DFT results

CuMnCrO4 (P2/m) was studied in r²SCAN+U, where its net magnetic moment equals 6.00 μB per formula unit.
MoCo (P21/m) was studied in r²SCAN (remark: the magnetic order is undecided), where its magnetic moment per formula unit equals 1.81 μB.
D8m Cr5Si3 was studied in PBE, where its net magnetic moment equals 0.00 μB/formula unit.
Within r²SCAN+rVV10, LiAg2SbS4 (Pmn21) is found to have a magnetic moment per formula unit of 0.00 μB.
Within LAK, ReSTe (P-6m2) (remark: another spin order may be lower) is found to have a magnetic moment per formula unit of 0.84 μB.
Within r²SCAN, TiTa2Nb2 (C2/m) is found to have a total spin moment of 0.00 μB/formula unit.
Within r²SCAN+rVV10, CaMgSn2N4 (R-3m) is found to have a magnetic moment per formula unit of 0.00 μB.
Sc3PtCu2 (P-3m1) was studied in r²SCAN, where its magnetic moment equals 0.00 μB per formula unit.